With r2SCAN, we obtain for IrYSr3O6 (R-3c) an in-plane (ab) hole effective mass of 3.9 m₀ and an effective mass of holes in the c direction of 6.3 m₀.
Calculations on C12H7ClFN3 (P-1) with r2SCAN+rVV10 yield an energy separation between the two highest valence bands of 0.10 eV.